Simulation summary

compound; symmetry; case; method; remark; result
Ag₂SiS₃; C2/c; -; r2SCAN meta-GGA; -; "vibrational frequency with the highest IR intensity 299 cm⁻¹; intensity of the strongest IR band 610 km/mol; sum of infrared (IR) band intensities 2342 km/mol; highest polar longitudinal optical phonon frequency 569 cm⁻¹"
CuPd₂Fe; P4/mmm; uniaxial [001] strain of -0.75%; EAM (force field); -; "strain-induced change in total energy 0.118 meV atom⁻¹; uniaxial tensile stress (negative in compression) -0.366 GPa"
Ag₂Sr₃Si₄; C2/m; -; r2SCAN meta-GGA; -; "ε′(633 nm) 5.1; Im(ε) at 633 nm 13"
O₆₆.₆₇Si₃₃.₃₃ glass; -; interstitial chlorine atom (Clᵢ), mean of the individual site values; HSE06 hybrid DFT; "this method missed its lab check; a learned potential made the glass; HSE06 spreads holes too much in silica; only 1 of 6 sites gave a value"; "vertical level position in the gap measured from EV, charge change 0 to +1 -0.53 eV; vertical charge transition level below the CBM, charge 0 to +1 8.01 eV"
C₄H₇AgN₂O₃; C222₁; -; r²SCAN + SOC; -; r2SCAN gap with SOC 3.84 eV
Cu2O; Pn-3m; -; GGA-PBEsol; -; softest optical mode frequency at q = 0 (negative if unstable) 64.62 cm⁻¹
Ba2ZnTeO6; R-3m; -; r2SCAN meta-GGA; -; "density-of-states mass of conduction electrons 0.40 m₀; effective conduction band density of states (300 K) 6.4e+18 cm⁻³; energy difference between the first and second conduction bands 1.72 eV; hole effective mass 2.3 m₀; density of states effective mass of holes 7.2 m₀; effective density of states in the valence band at 300 K 4.8e+20 cm⁻³"
Al₂Mo; Cmcm; -; r2SCAN meta-GGA; -; "colour parameter L* 73; a* value -1; CIELAB yellow-blue coordinate b* -4; C*ab 4"